Computed values

## AgCsN$_2$O$_6$ (C2/m, No. 12)
r²SCAN results
isochoric heat capacity (50 K): 77 J/(mol K)
isochoric heat capacity (100 K): 119 J/(mol K)
isochoric heat capacity (200 K): 147 J/(mol K)
isochoric heat capacity (298 K): 168 J/(mol K)
isochoric heat capacity (600 K): 211 J/(mol K)
isochoric heat capacity (1000 K): 232 J/(mol K)

## GeO$_6$SrTe (P312, No. 149)
r²SCAN results
isochoric heat capacity (50 K): 25.2 J/(mol K)
isochoric heat capacity (100 K): 63.9 J/(mol K)
isochoric heat capacity (200 K): 124.2 J/(mol K)
isochoric heat capacity (298 K): 162.9 J/(mol K)
isochoric heat capacity (600 K): 204.3 J/(mol K)
isochoric heat capacity (1000 K): 216.9 J/(mol K)

## GeSSe (Pmm2, No. 25)
r²SCAN+rVV10 results
isochoric heat capacity (50 K): 21.3 J/(mol K)
isochoric heat capacity (100 K): 42.0 J/(mol K)
isochoric heat capacity (200 K): 61.5 J/(mol K)
isochoric heat capacity (298 K): 68.1 J/(mol K)
isochoric heat capacity (600 K): 72.9 J/(mol K)
isochoric heat capacity (1000 K): 74.1 J/(mol K)

## BaCdFP (P4/nmm, No. 129)
r²SCAN results
isochoric heat capacity (50 K): 34.0 J/(mol K)
isochoric heat capacity (100 K): 65.2 J/(mol K)
isochoric heat capacity (200 K): 88.0 J/(mol K)
isochoric heat capacity (298 K): 94.0 J/(mol K)
isochoric heat capacity (600 K): 98.4 J/(mol K)
isochoric heat capacity (1000 K): 99.2 J/(mol K)